Computed values

InAlZnSiN4 (I-4) by SevenNet-0+D3(BJ) (machine-learned potential) -> energy relative to the composition-weighted average of ZnAl2SiN4 and ZnIn2SiN4 in their I-42m forms 0.704 meV atom⁻¹